DFT results

Calculations on Mg₂ScHf₃N₆ [C2/m, No. 12] with r2SCAN meta-GGA yield an interband ε2 (0.5 eV) of 1.0, an interband ε2 (0.75 eV) of 0.28, an interband ε2 (1 eV) of 0.60, an interband ε2 (1.25 eV) of 1.2, an interband ε2 (1.5 eV) of 0.51 and an interband ε2 (2 eV) of 0.17.

Calculations on Sr₆Au₅P [Immm, No. 71] with r2SCAN meta-GGA yield an interband ε2 (3 eV) of 6.5 and an interband ε2 (5 eV) of 5.2.

Calculations on NdAu2In [Fm-3m] with r2SCAN meta-GGA yield an interband ε2 (0.5 eV) of 52, an interband ε2 (0.75 eV) of 59, an interband ε2 (1 eV) of 46, an interband ε2 (1.25 eV) of 38, an interband ε2 (1.5 eV) of 31 and an interband ε2 (2 eV) of 9.7.

Calculations on BaInSi [P6₃/mmc, No. 194] with r2SCAN meta-GGA yield an interband ε2 (3 eV) of 13 and an interband ε2 (5 eV) of 7.4.